DFT results

Task: estimate the SevenNet-0 (machine-learned potential) result for hexagonal LaCl₃ [P6₃/mmc].
Answer: unit cell volume 197.2 Å³ and number of formula units Z 2